Calculated properties

Crystal & Symmetry & Functional & Result \\
\hline
LaHfFe2 & P21/m & r2SCAN & volumetric mass density 8.92 g cm⁻³; E$_{hull}$ (compound itself excluded from the hull) 89 meV/atom; atomization energy per atom 5.01 eV per atom; electronic DOS g(E$_F$) 0.65 per eV per atom \\
perovskite InBiO$_3$ & No. 33 & r2SCAN & volumetric mass density 8.73 g cm⁻³; E$_{hull}$ (compound itself excluded from the hull) 29 meV/atom; atomization energy per atom 4.18 eV per atom \\
FeTiTe & F-43m & r2SCAN & volumetric mass density 7.70 g cm⁻³; E$_{hull}$ (compound itself excluded from the hull) 150 meV/atom; atomization energy per atom 4.28 eV per atom \\
MnFeHfN$_3$ (manganese iron hafnium nitride) & No. 25 & r2SCAN & volumetric mass density 8.22 g cm⁻³; E$_{hull}$ (compound itself excluded from the hull) 77 meV/atom; atomization energy per atom 5.65 eV per atom; electronic DOS g(E$_F$) 0.23 per eV per atom \\